Computed values

| compound | symmetry | method | result |
|---|---|---|---|
| TiTaRuAl3 | Amm2 | r2SCAN meta-GGA | unit cell volume 183.9 Å³; number of formula units Z 2; volume per atom 15.33 Å³ |
| BaAlSi4O3N5 | Cmc21 | r2SCAN meta-GGA | unit cell volume (56 atoms) 723.5 Å³; volume per atom 12.92 Å³ |
| triclinic Cu2InAlOSe3 | P1 | DFT-LDA | volume of the conventional unit cell (Z = 1) 152.2 Å³ |
| W | P6/mmm | mBEEF | volume of the unit cell (3 atoms) 47.38 Å³ |